DFT results

Q: What does r²SCAN with HSE06 band edges give for O(i) in CuNbO3 (space group No. 12)?
A: The photoluminescence linewidth at room temperature for recombination of a conduction-band electron with the defect in charge state -1 is 0.44 eV.

Q: What does r²SCAN give for a NiSb/AlGaN2(0001) stack?
A: The interface energy is 1.56 J m⁻².

Q: What does r²SCAN + spin-orbit coupling give for double half-Heusler Ti2Ni2InSb (remark: The undoped crystal's own electrons and holes change the coefficient by 10 μV/K or more up to 10¹⁹ per cm³ at 600 K and up to 10²⁰ at 900 K, and the second set's often at heavier doping and lower temperature too. Those values, of which some even have their sign reversed, hang on the gap, and on giving electrons and holes the same relaxation time. HSE06 gives these bands a gap of 0.60 eV)?
A: The intrinsic thermopower at room temperature with a scattering rate proportional to the density of states is -660 μV/K, the intrinsic thermopower at 600 K with a scattering rate proportional to the density of states is -362 μV/K and the intrinsic thermopower at 900 K with a scattering rate proportional to the density of states is -267 μV/K.

Q: What does r²SCAN+rVV10 give for Ba6AlSb2 (space group No. 189)?
A: The formation energy is -0.78 eV/atom.